K2GeF6 (potassium hexafluorogermanate) (space group P-3m1), F self-interstitial, in the growth that favours it most by r2SCAN with HSE06 band edges -> charge-state 0 formation energy (EF at the VB maximum) 2.22 eV, charge-state -1 formation energy (EF at the VB maximum) 6.42 eV
C6H12Cl2MnN4O2 (space group P21/c) by r2SCAN+rVV10 -> energy above the convex hull 153 meV/atom, cohesive energy (E_coh) 4.38 eV/atom, calculated density 1.74 g/cm³
CaNb3S6 (calcium niobium sulfide) (space group P6322) by r2SCAN meta-GGA -> ε′(633 nm) 13, absorptive part ε2 of the complex permittivity for 633 nm light 1.2
Rh6Be5As (rhodium beryllium arsenide) (space group Cmmm) by r2SCAN meta-GGA -> ρλ product along the least favorable axis 12.5 ×10⁻¹⁶ Ω m²
K3CeSc3Se8 (potassium cerium scandium selenide) (space group R-3m) by r2SCAN+rVV10 shifted to the HSE06 gap -> theoretical offset of the absorption onset above the band gap 0.48 eV, direct absorption onset at α = 10 μm⁻¹ 2.54 eV, direct optical absorption coefficient α at λ = 589 nm 0.20 per μm, maximum theoretical PV efficiency for a 0.5-micrometer-thick absorber (direct absorption only) 13.5 %
Zr3TaSe8 (zirconium tantalum selenide) (space group R-3m) by r2SCAN+rVV10 -> shear modulus 19.9 GPa, modulus of elasticity 50.5 GPa, Poisson ratio 0.27, calculated density 5.98 g/cm³, B 31.0 GPa, universal elastic anisotropy (AU) 6.4
Ba5Ga4Te4S7 (space group Imm2) by r2SCAN+rVV10 and r2SCAN (remark: signs depend on the cell's orientation) -> piezoelectric matrix element d15 (strain-charge form) -4.7 pC/N, piezoelectric matrix element d24 (strain-charge form) 21.3 pC/N, piezoelectric matrix element d31 (strain-charge form) -2.5 pC/N, piezoelectric matrix element d32 (strain-charge form) -2.0 pC/N, piezoelectric matrix element d33 (strain-charge form) 5.5 pC/N
C8H10K2N2Zn (space group C2/c) by r2SCAN+rVV10 shifted to the HSE06 gap -> direct absorption onset at α = 1 μm⁻¹ 6.31 eV, theoretical offset of the absorption onset above the band gap 0.22 eV, direct absorption onset at α = 10 μm⁻¹ 6.44 eV, direct optical absorption coefficient α at λ = 589 nm 0.00 per μm, maximum theoretical PV efficiency for a 0.5-micrometer-thick absorber (direct absorption only) 0.0 %